Calculated properties

- K2NdErSe4 in P2/m: r²SCAN+rVV10 (remark: 4f levels left out) computed minimum direct band gap 2.16 eV
- Li2Ge4O9 in Pca21, orthorhombic: r²SCAN energy spacing of the two uppermost valence bands 0.00 eV
- HgBr2 in P-3m1, trigonal: r²SCAN+rVV10 Hg 5d orbital occupancy per atom 10, Hg 5d-band center vs. VBM (occupied states) -5.56 eV, Br 4p orbital occupancy per atom 5.5, Br 4p-band center vs. VBM (occupied states) -1.65 eV
- NiPd3O6 in Cmmm, orthorhombic: r²SCAN+U dNN(Pd–O) 1.94 angstrom, dNN(Ni–O) 2.12 angstrom
- Ba4CrSn3O12 in Im-3m, cubic: r²SCAN+U electron density-of-states effective mass 5.7 m0, effective conduction band density of states (300 K) 3.4e+20 cm^-3, energy of the next same-spin conduction band above the lowest conduction band 1.78 eV, spin splitting between the conduction band edges 1.72 eV, mh* 3.5 m0, hole density-of-states effective mass 3.4 m0
- Nb3Pt contact to H-terminated diamond(110): r²SCAN areal energy density of the interface 1.50 J m⁻²
- Yb in Im-3m, cubic: r²SCAN imaginary part of the dielectric constant due to interband transitions at 0.5 eV 69, imaginary part of the dielectric constant due to interband transitions at 0.75 eV 45, imaginary part of the dielectric constant due to interband transitions at 1 eV 32, imaginary part of the dielectric constant due to interband transitions at 1.25 eV 26, imaginary part of the dielectric constant due to interband transitions at 1.5 eV 22, imaginary part of the dielectric constant due to interband transitions at 2 eV 17
- In3GaSbAs3 in Amm2, +3.6% biaxial strain in the (100) plane, other dimensions held: SevenNet-0 (machine-learned potential) lowest zone-center optical phonon frequency (negative if imaginary) 48.96 cm⁻¹
- Au2Al2Sn in I4/mmm: r²SCAN average Bader volume of Au 29.6 Å^3, average Bader volume of Al 7.4 Å^3, average Bader volume of Sn 23.3 Å^3
- LaCF in C2/m, (100) surface, ending in F over La: r²SCAN scalar surface stress ½ Tr f (positive if tensile) 0.6 N/m
- KTlO in C2/m, monoclinic, at T = 300 K: r²SCAN+rVV10 lattice contribution to the thermal conductivity 2.4 W/(m·K), lattice contribution to thermal conductivity in the isotopically pure limit 2.4 W/(m·K), polycrystalline lattice thermal conductivity (100 nm grain size) 1.7 W/(m·K), phononic thermal diffusivity 1.4 mm²/s, isochoric heat capacity Cv 1.70 MJ/(m³ K), mode-heat-capacity-weighted average anharmonic linewidth as a percentage of frequency 5.0
- RbCdSbCl6 in P312, trigonal, under biaxial strain of +2.4% in the (0001) plane, other dimensions fixed: HSE06+BSE lowest direct exciton binding energy 1.022 eV, energy of the lowest optically active exciton 3.309 eV, refractive index at λ = 589 nm from the Bethe–Salpeter equation 2.042
- Mo5Ge3 in C2/c, Bi substituting for Ge (next to 10 Mo), 1 in 12: GGA-PBEsol mean density of states in a window of roughly ±0.4 eV centred on EF 0.730 states/eV per atom
- In2SnSTe2 in P3m1, on the lattice of In2GeSTe2: HSE lowest zone-center optical phonon frequency (negative if imaginary) 41.32 cm⁻¹
- MgRhCu2 in P4/mmm: r²SCAN density of states at the Fermi level 0.53 per eV per atom
- CsNiBr3 in P63/mmc, at 300 K: r²SCAN+U+rVV10 median heat-carrier MFP 7.0 nm, median group velocity of heat-carrying phonons 1.5 km/s, median τ of heat-carrying phonons 4.0 ps
- Ti3Co4Ga in R-3m, rhombohedral: Meep, on r²SCAN wire-grid polarizer extinction ratio at 365 nm 41.2 dB, wire-grid polarizer transmittance at 365 nm 65 %
- tetragonal MoO2: r²SCAN+U bulk modulus K 245 GPa
- Y2GaSi in P21/m, monoclinic: r²SCAN plasma energy 2.39 eV, rms band velocity at the Fermi level 3.75 ×10⁵ m/s, resistivity–mean free path product (ρλ) 34.5 ×10⁻¹⁶ Ω m², ħω_p,min 0.95 eV, largest principal value of ωp 3.90 eV, product of bulk resistivity and mean free path (ρ0λ) along the optimal axis 13.8 ×10⁻¹⁶ Ω m²
- MgTaIr2 in Pmmm: r²SCAN volume 16 Å³/atom
- Sc4CoAl in F-43m: r²SCAN magnetic moment 0.1 μB per atom
- Pb4SnS4Te in I4mm, tetragonal, +1% [100] uniaxial strain: GGA-PBEsol computed band gap Eg 0.3 eV
- Mn3SnGe2 in P6/mmm, hexagonal: rSCAN magnetic moment 1.1 μB per atom
- MnZrO3 in R3c, rhombohedral: r²SCAN+U conduction-band effective mass 3.70 m0
- Ga2CrSbO8 in Cmmm, orthorhombic, at T = 300 K: r²SCAN+U median heat-carrier MFP 26 nm, median group velocity of heat-carrying phonons 3.9 km/s, median τ of heat-carrying phonons 5.3 ps
- Na3CaIn3Cl8 in R-3m: r²SCAN+rVV10 shifted to the HSE06 gap long-wavelength refractive index 1.88, electronic dielectric constant 3.54, optical constant n at 589 nm 1.96, optical birefringence (λ → ∞) 0.032, birefringence (λ = 589 nm) 0.016, Abbe no. 15
- YRuGa5 in P4/mmm, tetragonal: r²SCAN room-temperature resistivity 21 μΩ cm
- Si4CGe3 in P-4m2, tetragonal: GGA-PBEsol lowest zone-center optical phonon frequency (negative if imaginary) 75.81 cm⁻¹, direction-averaged lattice contribution to the thermal conductivity at 300 K 22.00 W/(m·K), 300 K lattice thermal conductivity (LTC) transverse to the c axis 23.57 W/(m·K), κL,c(300 K) 18.86 W/(m·K), isotropic average of the lattice thermal conductivity tensor at 300 K in the absence of isotopic disorder 24.07 W/(m·K)
- η2-CuAl, Al–Cu exchange defect, charge: 0: r²SCAN formation energy of a pair of neighbouring anti-site defects 0.70 eV
- LaSnS3 in Pnma, orthorhombic: r²SCAN plasma energy 2.08 eV, rms band velocity at the Fermi level 3.41 ×10⁵ m/s, resistivity–mean free path product (ρλ) 41.9 ×10⁻¹⁶ Ω m², ħω_p,min 1.58 eV, largest principal value of ωp 2.33 eV, product of bulk resistivity and mean free path (ρ0λ) along the optimal axis 33.7 ×10⁻¹⁶ Ω m²
- IrO2 in Pa-3, cubic: GGA-PBEsol mean density of states in a window of roughly ±0.4 eV centred on EF 0.615 states/eV per atom, shear modulus (VRH average) 152.0 GPa, Hill-averaged Young's modulus 395.1 GPa, second-order elastic constant C11 497.4 GPa, second-order elastic constant C12 244.5 GPa, second-order elastic constant C44 171.8 GPa
- WO3 in P4/nmm: r²SCAN+SOC spin-orbit-induced spin splitting in the valence band 0.00 meV, spin-splitting parameter α of the valence band 0.00 eV Å, conduction-electron spin splitting 0.00 meV, conduction-band spin-splitting coefficient α 0.00 eV Å